DFT-r2SCAN predicts that BaIrRhSi2 (space group I-4m2) has an electronic DOS at the Fermi energy of 0.21 per eV per atom.
DFT-r2SCAN gives AlBaPdZn (space group R3m) an electronic DOS at the Fermi energy of 0.65 per eV per atom.
DFT-r2SCAN predicts that Ba3CuRh (space group P21/m) has an electronic DOS at the Fermi energy of 0.40 per eV per atom.
DFT-r2SCAN predicts that HfCuAl2 (space group Cmcm) has an electronic DOS at the Fermi energy of 0.64 per eV per atom.
DFT-r2SCAN gives 4H hexagonal Ag an electronic DOS at the Fermi energy of 0.26 per eV per atom.
DFT-r2SCAN gives Al4Pd5Ti (space group P4/mmm) an electronic DOS at the Fermi energy of 0.45 per eV per atom.
r²SCAN+rVV10 predicts that Cs3LiSe6U2 (space group C2/m) has an electronic DOS at the Fermi energy of 0.19 per eV per atom.
DFT-r2SCAN gives InRh2V (space group I4/mmm) an electronic DOS at the Fermi energy of 0.54 per eV per atom.
DFT-r2SCAN gives LaS3U (space group Pnma) an electronic DOS at the Fermi energy of 0.16 per eV per atom.
DFT-r2SCAN gives GaInNi (space group F-43m) an electronic DOS at the Fermi energy of 0.41 per eV per atom.
DFT-r2SCAN gives Al6CaCu (space group P4/mmm) an electronic DOS at the Fermi energy of 0.18 per eV per atom.
DFT-r2SCAN predicts that Sc6CrBi2 (space group P-62m) has an electronic DOS at the Fermi energy of 0.22 per eV per atom.
DFT-r2SCAN gives CuLaYZn (space group P4mm) an electronic DOS at the Fermi energy of 0.74 per eV per atom.
DFT-r2SCAN gives Au2Pd6Sb (space group C2/m) an electronic DOS at the Fermi energy of 0.54 per eV per atom.
DFT-r2SCAN predicts that MgAu3Zn (space group P21/m) has an electronic DOS at the Fermi energy of 0.23 per eV per atom.
DFT-r2SCAN predicts that Au6Mg2Pd (space group C2/m) has an electronic DOS at the Fermi energy of 0.29 per eV per atom.
DFT-r2SCAN predicts that C3CrLa2Mo (space group Cm) has an electronic DOS at the Fermi energy of 0.52 per eV per atom.
r²SCAN+rVV10 predicts that BiLa6S4 (space group Cmcm) has an electronic DOS at the Fermi energy of 0.67 per eV per atom.
DFT-r2SCAN gives Ag2COSc6 (space group Fm-3m) an electronic DOS at the Fermi energy of 0.69 per eV per atom.
DFT-r2SCAN gives MnNbRh6 (space group P4/mmm) an electronic DOS at the Fermi energy of 0.77 per eV per atom.
DFT-r2SCAN predicts that AgGaAl2 (space group P4/mmm) has an electronic DOS at the Fermi energy of 0.30 per eV per atom.
DFT-r2SCAN gives Co2NiGa2 (space group Cmcm) an electronic DOS at the Fermi energy of 0.47 per eV per atom.
DFT-r2SCAN predicts that Al8Ir2V (space group Immm) has an electronic DOS at the Fermi energy of 0.14 per eV per atom.
DFT-r2SCAN gives La2AgAl2 (space group C2/m) an electronic DOS at the Fermi energy of 0.74 per eV per atom.
DFT-r2SCAN gives Ba3Mg2 (space group P-3m1) an electronic DOS at the Fermi energy of 1.01 per eV per atom.
DFT-r2SCAN predicts that La3Rh7Sn2 (space group R-3m) has an electronic DOS at the Fermi energy of 0.99 per eV per atom.
DFT-r2SCAN predicts that Ta3V8W (space group P3m1) has an electronic DOS at the Fermi energy of 0.53 per eV per atom.
DFT-r2SCAN predicts that Cu5PdSi2 (space group Immm) has an electronic DOS at the Fermi energy of 0.29 per eV per atom.
DFT-r2SCAN gives AgLa6Rh4 (space group Cmcm) an electronic DOS at the Fermi energy of 0.56 per eV per atom.
DFT-r2SCAN predicts that InNSc2Zr (space group P4/mmm) has an electronic DOS at the Fermi energy of 0.49 per eV per atom.
DFT-r2SCAN gives Sr2PdIn3 (space group P63/mmc) an electronic DOS at the Fermi energy of 0.43 per eV per atom.
DFT-r2SCAN gives Al2Ca5Sn5 (space group C2/m) an electronic DOS at the Fermi energy of 0.18 per eV per atom.